Simulation summary

[DFT-r2SCAN] Mg3Pt2 (C2/m): energy above hull = 54 meV/atom, cohesive energy = 4.06 eV/atom, states at Fermi level = 0.29 per eV per atom, unenhanced Sommerfeld coefficient = 3.45 mJ/(mol K²), density = 9.49 g/cm³, formation energy with spin-orbit coupling = -0.730 eV/atom
[DFT-r2SCAN] C15 PuRu2: energy above hull = 15 meV/atom, cohesive energy = 5.48 eV/atom, states at Fermi level = 1.45 per eV per atom, unenhanced Sommerfeld coefficient = 10.26 mJ/(mol K²), density = 13.88 g/cm³, formation energy with spin-orbit coupling = -0.240 eV/atom; vs lab value: density 14.06 g/cm³ (Cu2Mg type, from X-ray cell)
[DFT-r2SCAN] LaCuSi (P-6m2): energy above hull = 12 meV/atom, cohesive energy = 4.82 eV/atom, states at Fermi level = 0.51 per eV per atom, unenhanced Sommerfeld coefficient = 3.63 mJ/(mol K²), density = 5.96 g/cm³
[DFT-r2SCAN] Sr3Ce2UN6 (C2/m): energy above hull = 0.0 meV/atom, cohesive energy = 5.41 eV/atom, states at Fermi level = 0.66 per eV per atom, unenhanced Sommerfeld coefficient = 18.5 mJ/(mol K²), density = 7.03 g/cm³, formation energy with spin-orbit coupling = -1.467 eV/atom
[DFT-r2SCAN] CrIrAl5 (P4/mmm): energy above hull = 81 meV/atom, cohesive energy = 4.52 eV/atom, states at Fermi level = 0.36 per eV per atom, unenhanced Sommerfeld coefficient = 6.02 mJ/(mol K²), density = 5.65 g/cm³, formation energy with spin-orbit coupling = -0.429 eV/atom
[DFT-r2SCAN] Fe6AlGe (P4/mmm): energy above hull = 5 meV/atom, cohesive energy = 4.56 eV/atom, states at Fermi level = 0.43 per eV per atom, unenhanced Sommerfeld coefficient = 8.08 mJ/(mol K²), density = 7.44 g/cm³
[DFT-r2SCAN] MnPd5Ag2 (I4/mmm): energy above hull = 8 meV/atom, cohesive energy = 3.90 eV/atom, states at Fermi level = 0.71 per eV per atom, unenhanced Sommerfeld coefficient = 13.36 mJ/(mol K²), density = 10.79 g/cm³
[DFT-r2SCAN] SrAg4P2 (R-3m): energy above hull = 76 meV/atom, cohesive energy = 3.20 eV/atom, states at Fermi level = 0.07 per eV per atom, unenhanced Sommerfeld coefficient = 1.12 mJ/(mol K²), density = 6.94 g/cm³
[DFT-r2SCAN] Zr4CoN2 (Cmcm): energy above hull = 1 meV/atom, cohesive energy = 6.54 eV/atom, states at Fermi level = 0.42 per eV per atom, unenhanced Sommerfeld coefficient = 6.93 mJ/(mol K²), density = 7.14 g/cm³
[DFT-r2SCAN] Mg3Rh3Bi (R-3m): energy above hull = 41 meV/atom, cohesive energy = 3.81 eV/atom, states at Fermi level = 0.49 per eV per atom, unenhanced Sommerfeld coefficient = 8.12 mJ/(mol K²), density = 7.92 g/cm³, formation energy with spin-orbit coupling = -0.398 eV/atom
[r2SCAN+rVV10] BaAu4Bi4 (P42/nmc): energy above hull = 61 meV/atom, cohesive energy = 3.33 eV/atom, states at Fermi level = 0.46 per eV per atom, unenhanced Sommerfeld coefficient = 9.81 mJ/(mol K²), density = 11.67 g/cm³, formation energy with spin-orbit coupling = -0.215 eV/atom
[DFT-r2SCAN] Y4CuSn8 (Pmm2): energy above hull = 24 meV/atom, cohesive energy = 4.15 eV/atom, states at Fermi level = 0.36 per eV per atom, unenhanced Sommerfeld coefficient = 11.0 mJ/(mol K²), density = 6.91 g/cm³, formation energy with spin-orbit coupling = -0.577 eV/atom
[r2SCAN+rVV10] SrCaIrZn (R3m): energy above hull = 56 meV/atom, cohesive energy = 3.67 eV/atom, states at Fermi level = 0.77 per eV per atom, unenhanced Sommerfeld coefficient = 7.24 mJ/(mol K²), density = 5.37 g/cm³, formation energy with spin-orbit coupling = -0.290 eV/atom
[r2SCAN+rVV10] RhPoAt (C2/m): energy above hull = 0.0 meV/atom, states at Fermi level = 0.04 per eV per atom, unenhanced Sommerfeld coefficient = 0.24 mJ/(mol K²), density = 9.71 g/cm³, formation energy with spin-orbit coupling = -0.121 eV/atom
[r2SCAN+rVV10] LaCrC (P4/nmm): energy above hull = 58 meV/atom, cohesive energy = 5.37 eV/atom, states at Fermi level = 0.68 per eV per atom, unenhanced Sommerfeld coefficient = 4.80 mJ/(mol K²), density = 6.39 g/cm³
[DFT-r2SCAN] NbVNiRh (Pmmm): energy above hull = 71 meV/atom, cohesive energy = 5.59 eV/atom, states at Fermi level = 0.74 per eV per atom, unenhanced Sommerfeld coefficient = 6.96 mJ/(mol K²), density = 9.20 g/cm³
[r2SCAN+rVV10] La6RuTe5 (C2/m): energy above hull = 0.0 meV/atom, cohesive energy = 5.30 eV/atom, states at Fermi level = 0.47 per eV per atom, unenhanced Sommerfeld coefficient = 13.3 mJ/(mol K²), density = 6.52 g/cm³, formation energy with spin-orbit coupling = -1.581 eV/atom
[DFT-r2SCAN] Ca2Cu4InSn3 (P-4m2): energy above hull = 28 meV/atom, cohesive energy = 3.51 eV/atom, states at Fermi level = 0.37 per eV per atom, unenhanced Sommerfeld coefficient = 8.7 mJ/(mol K²), density = 6.42 g/cm³, formation energy with spin-orbit coupling = -0.315 eV/atom
[DFT-r2SCAN] Sr3Zn2In (P4/mmm): energy above hull = 48 meV/atom, cohesive energy = 2.08 eV/atom, states at Fermi level = 0.59 per eV per atom, unenhanced Sommerfeld coefficient = 8.34 mJ/(mol K²), density = 4.58 g/cm³
[DFT-r2SCAN] TiMoCrMn (F-43m): energy above hull = 141 meV/atom, cohesive energy = 4.22 eV/atom, states at Fermi level = 0.56 per eV per atom, unenhanced Sommerfeld coefficient = 5.28 mJ/(mol K²), density = 7.78 g/cm³
[DFT-r2SCAN] Pd8BBi2 (C2/m): energy above hull = 40 meV/atom, cohesive energy = 4.18 eV/atom, states at Fermi level = 0.38 per eV per atom, unenhanced Sommerfeld coefficient = 9.8 mJ/(mol K²), density = 11.58 g/cm³, formation energy with spin-orbit coupling = -0.181 eV/atom
[DFT-r2SCAN] Sc11Ni4In9 (Cmmm): energy above hull = 2 meV/atom, cohesive energy = 4.11 eV/atom, states at Fermi level = 0.47 per eV per atom, unenhanced Sommerfeld coefficient = 26.9 mJ/(mol K²), density = 6.10 g/cm³
[r2SCAN+rVV10] La2SbSe (P4/mmm): energy above hull = 18 meV/atom, cohesive energy = 5.38 eV/atom, states at Fermi level = 0.41 per eV per atom, unenhanced Sommerfeld coefficient = 3.88 mJ/(mol K²), density = 6.29 g/cm³, formation energy with spin-orbit coupling = -1.890 eV/atom
[DFT-r2SCAN] Ti3Ta2B6 (Cmmm): energy above hull = 11 meV/atom, cohesive energy = 7.06 eV/atom, states at Fermi level = 0.30 per eV per atom, unenhanced Sommerfeld coefficient = 7.8 mJ/(mol K²), density = 8.41 g/cm³, formation energy with spin-orbit coupling = -0.956 eV/atom